DFT results

According to r²SCAN, orthorhombic TaRuIrRh intermetallic (#47) has a mass density of 16.45 g/cm³, a mean NN distance of 2.736 Å, an a of 3.865 Å, a lattice parameter b of 3.873 Å, a unit-cell edge length c of 3.892 Å and an average nearest-neighbor distance at the 12-coordinate Rh site of 2.741 Å.
According to r²SCAN, monoclinic CsCa2W2ReO12 (#15) has a mass density of 5.85 g/cm³, a ΔE vs. competing phases of 43 meV atom⁻¹ and a cohesive energy Ec of 6.03 eV per atom.
At the r²SCAN level, AgSn2Te3 (P-3m1) shows a mass density of 6.91 g/cm³, a ΔE vs. competing phases of 11 meV atom⁻¹, a cohesive energy Ec of 2.91 eV per atom and a D(EF) of 0.41 per eV per atom.
According to r²SCAN, a-B22Fe65Ni13 (remark: a learned potential made the glass) has a ρ of 7.467 g/cm³, a mean coordination number (MCN) of 12.09, an average distance between bonded atoms of 2.447 Å and a formation energy per atom of -0.003 eV per atom.
At the r2SCAN+rVV10 level, non-crystalline S29Sb34Se37 (remark: a learned potential made the glass) shows a ρ of 4.62 g/cm³.
According to r²SCAN, Heusler ScAu2In has a mass density of 12.02 g/cm³, a ΔE vs. competing phases of 17 meV atom⁻¹, a cohesive energy Ec of 4.00 eV per atom and a D(EF) of 0.43 per eV per atom.
At the GGA-PBEsol level, rhombohedral Hf9C8O2 (#166) shows a mass density of 12.54 g/cm³, a ΔE vs. competing phases of 57 meV atom⁻¹ and a D(EF) of 0.10 per eV per atom.
At the r2SCAN+D3(BJ) level, monoclinic yttrium selenide fluoride (#12) shows a mass density of 4.936 g/cm³, a mean NN distance of 2.483 Å, an a of 9.752 Å, a lattice parameter b of 3.985 Å, a unit-cell edge length c of 6.772 Å and a lattice angle β of the conventional cell of 107.2 deg.
According to r²SCAN, ScZrV2O6 (R3) has a mass density of 4.90 g/cm³, a ΔE vs. competing phases of 59 meV atom⁻¹ and a cohesive energy Ec of 6.76 eV per atom.
At the r²SCAN level, Nb3NiSi2 (I4/mmm) shows a mass density of 7.24 g/cm³, a ΔE vs. competing phases of 103 meV atom⁻¹, a cohesive energy Ec of 6.16 eV per atom and a D(EF) of 0.52 per eV per atom.
At the r²SCAN level, monoclinic calcium cadmium chloride CaCd2Cl6 (#12) shows a mass density of 3.26 g/cm³, a ΔE vs. competing phases of 14 meV atom⁻¹ and a cohesive energy Ec of 3.15 eV per atom.
At the r2SCAN+rVV10 level, amorphous Ti38Nb22Pb22La18 oxide (remark: a learned potential made the glass) shows a ρ of 5.612 g/cm³, a modulus of elasticity of 70.233 GPa, a mean cation coordination number of 5.807, an average distance between bonded atoms of 2.190 Å and a formation energy per atom of -2.991 eV per atom.
According to r²SCAN, cubic magnesium gold antimonide MgAuSb (#216) has a mass density of 8.38 g/cm³, a ΔE vs. competing phases of -75 meV atom⁻¹, a cohesive energy Ec of 3.04 eV per atom and a D(EF) of 0.13 per eV per atom.
At the r2SCAN+rVV10 level, monoclinic Pb3GeO5 (#4) shows a mass density of 8.63 g/cm³, a ΔE vs. competing phases of -6 meV atom⁻¹ and a cohesive energy Ec of 4.58 eV per atom.
At the r²SCAN level, tetragonal In2GeSe (#122) shows a mass density of 5.35 g/cm³ and a cohesive energy Ec of 3.14 eV per atom.
Experiment gives BaSO4 (Pnma) a cohesive energy of 2929 kJ/mol (298.15 K, enthalpy of atomisation at 298 K). Experiment gives BaSO4 (rhombic, Pnma) a density of 4.5 g/cm³. According to r²SCAN, cubic barium sulphate (#215) has a mass density of 3.86 g/cm³, a ΔE vs. competing phases of 165 meV atom⁻¹ and a cohesive energy Ec of 4.98 eV per atom.
At the r²SCAN level, Sc3MgSi (Cmce) shows a mass density of 2.79 g/cm³, a ΔE vs. competing phases of 112 meV atom⁻¹, a cohesive energy Ec of 4.03 eV per atom and a D(EF) of 0.69 per eV per atom.
At the r2SCAN+rVV10 level, tetragonal palladium telluride Pd5Te4 (#123) shows a mass density of 8.00 g/cm³, a ΔE vs. competing phases of 315 meV atom⁻¹, a cohesive energy Ec of 3.65 eV per atom and a D(EF) of 0.66 per eV per atom.
According to r2SCAN+rVV10, tetragonal ordered Mg0.2Hg0.4Cd0.4Te (#119) has a mass density of 6.22 g/cm³, a ΔE vs. competing phases of 4 meV atom⁻¹ and a cohesive energy Ec of 2.32 eV per atom.
At the r²SCAN level, Ti6Ga2N (P4/mmm) shows a mass density of 5.48 g/cm³, a ΔE vs. competing phases of 54 meV atom⁻¹, a cohesive energy Ec of 5.04 eV per atom and a D(EF) of 0.80 per eV per atom.
According to r²SCAN, ErMn2Ge2 (I4/mmm) has a mass density of 7.91 g/cm³, a ΔE vs. competing phases of -39 meV atom⁻¹ and a D(EF) of 0.51 per eV per atom.
At the GGA-PBEsol level, rhombohedral MnFe2Al4 intermetallic (#166) shows a mass density of 4.944 g/cm³, a mean NN distance of 2.433 Å, an a of 4.131 Å, a unit-cell edge length c of 18.72 Å and an average nearest-neighbor distance at the 11-coordinate Fe site of 2.569 Å.
According to r2SCAN+rVV10, monoclinic lanthanum scandium niobium sulfide LaSc2NbS6 (#14) has a mass density of 4.01 g/cm³, a ΔE vs. competing phases of 69 meV atom⁻¹ and a cohesive energy Ec of 5.84 eV per atom.
At the r²SCAN level, tetragonal lithium manganese telluride Li4MnTe4 (#121) shows a mass density of 3.842 g/cm³, a mean NN distance of 2.680 Å, an a of 6.751 Å, a unit-cell edge length c of 11.25 Å and a mean distance between the Li site and its first-shell neighbors of 2.861 Å.
According to r²SCAN, Sr2AlOsO6 (Fm-3m) has a mass density of 7.05 g/cm³, a ΔE vs. competing phases of -49 meV atom⁻¹ and a cohesive energy Ec of 5.86 eV per atom.
According to r2SCAN+U, monoclinic manganese(II) metavanadate (#12) has a mass density of 3.57 g/cm³ and a ΔE vs. competing phases of -13 meV atom⁻¹.
At the r²SCAN level, cubic MnNiPtCu intermetallic (#216) shows a mass density of 11.9 g/cm³.
At the r²SCAN level, orthorhombic ordered Ta0.5Nb0.5B2 (#51) (2 + 2 superlattice) shows a mass density of 9.571 g/cm³, a mean NN distance of 2.001 Å, an a of 3.094 Å, a lattice parameter b of 3.316 Å, a unit-cell edge length c of 10.72 Å and an average bond length from Ta to its 12 closest atoms of 2.436 Å.
According to r2SCAN+rVV10, orthorhombic beryllium iron fluoride BeFeF4 (#63) has a mass density of 3.48 g/cm³, a ΔE vs. competing phases of 28 meV atom⁻¹ and a cohesive energy Ec of 4.97 eV per atom.
At the r²SCAN level, rhombohedral Sc3BN (#166) shows a mass density of 3.49 g/cm³, a ΔE vs. competing phases of 44 meV atom⁻¹, a cohesive energy Ec of 5.72 eV per atom and a D(EF) of 0.48 per eV per atom.
At the r2SCAN+D3(BJ) level, trigonal Zr2Sn3S4Se6 (#156) shows a mass density of 5.106 g/cm³, a mean NN distance of 2.643 Å, an a of 3.754 Å and an average nearest-neighbor distance at the 6-coordinate Zr site of 2.632 Å.
According to r2SCAN+rVV10, non-crystalline Ge29S19Se22Si30 (remark: a learned potential made the glass) has a ρ of 3.519 g/cm³, a modulus of elasticity of 40.684 GPa, a mean coordination number (MCN) of 3.160, an average distance between bonded atoms of 2.348 Å and a formation energy per atom of -0.170 eV per atom.